{"compound": "ZnGaPS", "space_group": "R3m", "method": "r²SCAN+rVV10", "magnetic moment [μB per formula unit]": 0.00}
{"compound": "Zr3Ca5Ge7TeO28", "space_group": "Pm", "method": "DFT-r2SCAN", "magnetic moment [μB per formula unit]": 0.00}